First-principles data

PBEsol+DMFT run on MgTi2O4 (space group Fd-3m), +1.2% uniaxial strain along [111] finished: electronic specific heat coefficient = 20.748 mJ/(mol K²)